DFT results

r2SCAN+rVV10 gives Cd₄CsP₃ (P4/mmm, No. 123) (300 K) a lattice thermal conductivity along the a axis of 1.8 W/m·K, a lattice thermal conductivity along the b axis of 1.8 W/m·K and a lattice thermal conductivity along the c axis of 0.64 W/m·K.
r2SCAN meta-GGA gives BiIn₂IrO₈ (Cmmm, No. 65) (300 K) a lattice thermal conductivity along the a axis of 16 W/m·K, a lattice thermal conductivity along the b axis of 10 W/m·K and a lattice thermal conductivity along the c axis of 20 W/m·K.
r2SCAN meta-GGA gives ordered Mg₀.₅Hg₀.₅S (Pna2₁, No. 33) (300 K) a lattice heat conductivity of 0.98 W/m·K, a lattice thermal conductivity κ_pure of isotopically pure material of 0.99 W/m·K, a phonon thermal conductivity κ_ph in grains of size 100 nm of 0.75 W/m·K, a phonon thermal diffusivity of 0.63 mm²/s, a ρc_v of 1.55 MJ/(m³ K) and a C_v-weighted anharmonic phonon linewidth as % of frequency of 3.8.
r2SCAN+rVV10 predicts that orthorhombic SiS2 (Ibam) (at 300 K) has a lattice heat conductivity of 13 W/m·K, a lattice thermal conductivity κ_pure of isotopically pure material of 13 W/m·K, a phonon thermal conductivity κ_ph in grains of size 100 nm of 9.4 W/m·K, a phonon thermal diffusivity of 9.2 mm²/s, a ρc_v of 1.38 MJ/(m³ K) and a C_v-weighted anharmonic phonon linewidth as % of frequency of 1.8.
r2SCAN meta-GGA predicts that calcium gallium sulfide (Fddd, No. 70) (600 K) has a lattice thermal conductivity along the a axis of 1.6 W/m·K, a lattice thermal conductivity along the b axis of 1.2 W/m·K and a lattice thermal conductivity along the c axis of 0.84 W/m·K.
r2SCAN meta-GGA predicts that Cl₃O₆Pr₃U (P6₃/m, No. 176) (300 K) has a lattice heat conductivity of 1.7 W/m·K, a lattice thermal conductivity κ_pure of isotopically pure material of 1.7 W/m·K, a phonon thermal conductivity κ_ph in grains of size 100 nm of 1.4 W/m·K, a phonon thermal diffusivity of 0.80 mm²/s, a ρc_v of 2.12 MJ/(m³ K) and a C_v-weighted anharmonic phonon linewidth as % of frequency of 3.1.
r2SCAN meta-GGA gives Na₂O₂Pt (Immm, No. 71) (300 K) a lattice thermal conductivity along the a axis of 48 W/m·K, a lattice thermal conductivity along the b axis of 9.7 W/m·K and a lattice thermal conductivity along the c axis of 6.7 W/m·K.
r2SCAN meta-GGA gives ordered Hf₀.₅Zr₀.₅O₂ (P2₁, No. 4) (600 K) a lattice heat conductivity of 4.5 W/m·K, a lattice thermal conductivity κ_pure of isotopically pure material of 4.5 W/m·K, a phonon thermal conductivity κ_ph in grains of size 100 nm of 3.6 W/m·K, a phonon thermal diffusivity of 1.3 mm²/s, a ρc_v of 3.40 MJ/(m³ K) and a C_v-weighted anharmonic phonon linewidth as % of frequency of 4.0.
r2SCAN+U gives VSiO(PO4)2 (P4/ncc) (at 600 K) a lattice thermal conductivity along the a axis of 2.5 W/m·K, a lattice thermal conductivity along the b axis of 2.5 W/m·K and a lattice thermal conductivity along the c axis of 2.1 W/m·K.
r2SCAN+rVV10 gives AlAuSe₂ (Ibam, No. 72) (600 K) a lattice thermal conductivity along the a axis of 1.8 W/m·K, a lattice thermal conductivity along the b axis of 0.57 W/m·K and a lattice thermal conductivity along the c axis of 2.9 W/m·K.
r2SCAN+rVV10 gives AuAsO2 (C2) (at 600 K) a lattice heat conductivity of 1.1 W/m·K, a lattice thermal conductivity κ_pure of isotopically pure material of 1.1 W/m·K, a phonon thermal conductivity κ_ph in grains of size 100 nm of 1.0 W/m·K, a phonon thermal diffusivity of 0.50 mm²/s, a ρc_v of 2.24 MJ/(m³ K) and a C_v-weighted anharmonic phonon linewidth as % of frequency of 6.5.
r2SCAN meta-GGA gives ordered Mg₀.₇₅Cd₀.₂₅O (Pmn2₁, No. 31) (300 K) a lattice heat conductivity of 21 W/m·K, a lattice thermal conductivity κ_pure of isotopically pure material of 22 W/m·K, a phonon thermal conductivity κ_ph in grains of size 100 nm of 9.3 W/m·K, a phonon thermal diffusivity of 8.7 mm²/s, a ρc_v of 2.45 MJ/(m³ K) and a C_v-weighted anharmonic phonon linewidth as % of frequency of 0.73.
r2SCAN meta-GGA gives GdOF (R-3m) (at 300 K) a lattice heat conductivity of 6.8 W/m·K, a lattice thermal conductivity κ_pure of isotopically pure material of 6.9 W/m·K, a phonon thermal conductivity κ_ph in grains of size 100 nm of 4.7 W/m·K, a phonon thermal diffusivity of 2.7 mm²/s, a ρc_v of 2.54 MJ/(m³ K) and a C_v-weighted anharmonic phonon linewidth as % of frequency of 2.6.
r2SCAN meta-GGA gives Bi₂CaHfO₆ (R3, No. 146) (300 K) a lattice heat conductivity of 1.9 W/m·K, a lattice thermal conductivity κ_pure of isotopically pure material of 1.9 W/m·K, a phonon thermal conductivity κ_ph in grains of size 100 nm of 1.6 W/m·K, a phonon thermal diffusivity of 0.83 mm²/s, a ρc_v of 2.30 MJ/(m³ K) and a C_v-weighted anharmonic phonon linewidth as % of frequency of 5.6.
r2SCAN meta-GGA predicts that Ba₂Cu₃O₅ (Cmmm, No. 65) (600 K) has a lattice heat conductivity of 2.5 W/m·K, a lattice thermal conductivity κ_pure of isotopically pure material of 2.5 W/m·K, a phonon thermal conductivity κ_ph in grains of size 100 nm of 2.0 W/m·K, a phonon thermal diffusivity of 0.95 mm²/s, a ρc_v of 2.66 MJ/(m³ K) and a C_v-weighted anharmonic phonon linewidth as % of frequency of 6.5.
r2SCAN meta-GGA gives O₆RhSc₃ (R-3, No. 148) (300 K) a lattice heat conductivity of 16 W/m·K, a lattice thermal conductivity κ_pure of isotopically pure material of 16 W/m·K, a phonon thermal conductivity κ_ph in grains of size 100 nm of 9.0 W/m·K, a phonon thermal diffusivity of 6.1 mm²/s, a ρc_v of 2.68 MJ/(m³ K) and a C_v-weighted anharmonic phonon linewidth as % of frequency of 0.99.
r2SCAN+rVV10 gives BaGa₂S₂Se₂ (Cccm, No. 66) (300 K) a lattice heat conductivity of 3.4 W/m·K, a lattice thermal conductivity κ_pure of isotopically pure material of 3.4 W/m·K, a phonon thermal conductivity κ_ph in grains of size 100 nm of 2.3 W/m·K, a phonon thermal diffusivity of 2.4 mm²/s, a ρc_v of 1.42 MJ/(m³ K) and a C_v-weighted anharmonic phonon linewidth as % of frequency of 1.8.
r2SCAN meta-GGA gives platinum disulphide (Fd-3m, No. 227) (600 K) a lattice heat conductivity of 19 W/m·K, a lattice thermal conductivity κ_pure of isotopically pure material of 19 W/m·K, a phonon thermal conductivity κ_ph in grains of size 100 nm of 7.6 W/m·K, a phonon thermal diffusivity of 9.6 mm²/s, a ρc_v of 1.92 MJ/(m³ K) and a C_v-weighted anharmonic phonon linewidth as % of frequency of 0.63.
r2SCAN meta-GGA predicts that Nb₂PRbS₁₀ (Pc, No. 7) (300 K) has a lattice heat conductivity of 0.53 W/m·K, a lattice thermal conductivity κ_pure of isotopically pure material of 0.54 W/m·K, a phonon thermal conductivity κ_ph in grains of size 100 nm of 0.50 W/m·K, a phonon thermal diffusivity of 0.37 mm²/s, a ρc_v of 1.43 MJ/(m³ K) and a C_v-weighted anharmonic phonon linewidth as % of frequency of 3.8.
r2SCAN+U gives FeO₃Sr₂ (Immm, No. 71) (600 K) a lattice heat conductivity of 3.4 W/m·K, a lattice thermal conductivity κ_pure of isotopically pure material of 3.4 W/m·K, a phonon thermal conductivity κ_ph in grains of size 100 nm of 2.7 W/m·K, a phonon thermal diffusivity of 1.3 mm²/s, a ρc_v of 2.65 MJ/(m³ K) and a C_v-weighted anharmonic phonon linewidth as % of frequency of 6.3.
r2SCAN meta-GGA gives Al₂As₂Ca (R-3m, No. 166) (600 K) a lattice heat conductivity of 6.4 W/m·K, a lattice thermal conductivity κ_pure of isotopically pure material of 6.4 W/m·K, a phonon thermal conductivity κ_ph in grains of size 100 nm of 4.8 W/m·K, a phonon thermal diffusivity of 3.7 mm²/s, a ρc_v of 1.74 MJ/(m³ K) and a C_v-weighted anharmonic phonon linewidth as % of frequency of 1.9.
r2SCAN meta-GGA gives germanous oxide (P2₁2₁2₁, No. 19) (600 K) a lattice thermal conductivity along the a axis of 1.5 W/m·K, a lattice thermal conductivity along the b axis of 1.4 W/m·K and a lattice thermal conductivity along the c axis of 1.6 W/m·K.
r2SCAN meta-GGA predicts that thallous arsenate (P6₃, No. 173) (300 K) has a lattice heat conductivity of 0.66 W/m·K, a lattice thermal conductivity κ_pure of isotopically pure material of 0.67 W/m·K, a phonon thermal conductivity κ_ph in grains of size 100 nm of 0.57 W/m·K, a phonon thermal diffusivity of 0.41 mm²/s, a ρc_v of 1.61 MJ/(m³ K) and a C_v-weighted anharmonic phonon linewidth as % of frequency of 5.1.
r2SCAN meta-GGA predicts that O₁₁Te₄Y₂ (C2/c, No. 15) (300 K) has a lattice thermal conductivity along the a axis of 3.2 W/m·K, a lattice thermal conductivity along the b axis of 2.7 W/m·K and a lattice thermal conductivity along the c axis of 2.4 W/m·K.